compound & space group & functional & result \\
\hline
SnRuSe & Pmn21 & r²SCAN+rVV10 & cell volume (6 atoms) 116.8 Å³ \\
zinc-blende ZnSe & F-43m & PBE & cell volume 188.2 Å³; number of formula units Z 4; volume per atom 23.52 Å³ \\
tantalum manganese carbide (TaMnC) & P-62m & PBEsol & cell volume 92.54 Å³; number of formula units Z 3 \\
Al2ZrO5 & Cmcm & PBEsol & cell volume (32 atoms) 356.0 Å³ \\